Compound; Space group; Method; Result
tetragonal TiNb2Cr; P4/mmm, #123; DFT-PBEsol; "conventional cell volume 62.49 Å³; number of formula units Z 1"
triclinic Sn3Bi3Sb; P-1, #2; r²SCAN+rVV10; "conventional cell volume 428.0 Å³; number of atoms in the cell 14"
cubic MgTiPdIn; F-43m, #216; DFT-r2SCAN; "cell volume V (Z = 4) 283.0 Å³; volume per atom 17.69 Å³"
Mn2ReCdGe2; Cccm; DFT-HSE06; cell volume (Z = 4) 444.8 Å³
CdHgZn2S4; R3m; DFT-PBEsol; "cell volume V (hexagonal axes) 528.2 Å³; number of atoms in the cell 24; volume per atom 22.01 Å³"
alpha-GeTe; -; vdW-DF3-opt2; cell volume (hexagonal axes, 6 atoms) 164.3 Å³
rhombohedral MgIn2N2; R-3m, #166; DFT-PBE; "cell volume (hexagonal axes, 15 atoms) 224.5 Å³; volume per atom 14.97 Å³"
cubic HgPt3Al8; Pm-3m, #221; r²SCAN+rVV10; unit cell volume (12 atoms) 212.7 Å³
Mg2Si2Bi3Sb; C2; SevenNet-l3i5 (machine-learned potential); "cell volume V 540.2 Å³; number of atoms in the cell 16"
fluorite-type NiSi2; -; PW91; "cell volume V 162.3 Å³; number of formula units Z 4"
rhombohedral HfTi2Ta2N5; R-3m, #166; DFT-r2SCAN; unit-cell volume (hexagonal axes, 30 atoms) 311.0 Å³
hexagonal Tc3Ge; P6_3/mmc, #194; DFT-r2SCAN; "conventional cell volume 113.8 Å³; number of formula units Z 2"
orthorhombic HfZr2Co6Sn3; Immm, #71; DFT-HSE06; "unit cell volume 372.6 Å³; number of atoms in the cell 24; volume per atom 15.53 Å³"
monoclinic Ta3VSe10; Cm, #8; DFT-PBE; unit cell volume (28 atoms) 820.8 Å³
monoclinic LiSr2CeTe4; P2/m, #10; r²SCAN+rVV10; volume of the unit cell (Z = 1) 273.3 Å³
rhombohedral La3PuO6; R-3, #148; r²SCAN+U; conventional cell volume (hexagonal axes, Z = 6) 1086 Å³